r2SCAN+U run on NaFeInF6 (P42nm) finished: conduction-band density-of-states effective mass = 0.57 m0, conduction-band effective DOS at 300 K = 1.1e+19 cm^-3, energy offset of the next same-spin conduction band = 1.17 eV, DOS effective mass m*_DOS (holes) = 32 m0, hole effective density of states (Nv) at 300 K = 4.5e+21 cm^-3, ΔE to next VB (same spin) = 0.00 eV
HSEsol run on YAg16Ga8Al7Te32 (I-4) finished: calculated electronic band gap = 1.64 eV
r2SCAN run on monoclinic Ca1 Nb1 O6 Sr2 (C2/m, #12) finished: Nb 4d electron count per atom (filled states) = 2.5, Nb 4d-band center vs. E_F (occupied states) = -3.16 eV, O 2p electron count per atom (filled states) = 5.1, O 2p-band center vs. E_F (occupied states) = -1.57 eV
r2SCAN+rVV10 run on monoclinic La1 Rb1 S4 Ti1 (P21/m, #11) finished: VB1–VB2 splitting = 0.04 eV
the RPA on formation and cohesion (on r2SCAN's orbitals) run on orthorhombic Bi1 In1 O4 (Cmmm, #65) finished: RPA cohesive energy = 3.76 eV per atom
r2SCAN run on monoclinic Mn1 S4 Sc2 (C2/m, #12) finished: Mn RMS displacement per axis at 0 K = 0.052 Å, Sc RMS displacement per axis at 0 K = 0.046 Å, S RMS displacement per axis at 0 K = 0.050 Å
r2SCAN+U run on rhombohedral In2 Mn1 O6 Ti1 (R3, #146) finished: local magnetic moment on Mn = 4.13 Bohr magnetons, local magnetic moment on Ti = 0.07 Bohr magnetons
HSE06 run on Zr0.95Ti0.05O2 (P21/c, #14), statistically disordered mixed crystal finished: calculated fundamental gap including spin–orbit effects = 4.63 eV